Task: estimate the HSE12 result for GaIr7 in Fm-3m.
Answer: cell volume (32 atoms) 445.3 Å³